Simulation summary

Task: estimate the r²SCAN+U result for Cu3O5B (P21/c).
Answer: total spin moment 0.00 μB/formula unit

Task: estimate the GGA-PBEsol result for AlGaFe2 (P4/mmm) (remark: other calculations of this phase find no net moment).
Answer: total spin moment 1.42 μB/formula unit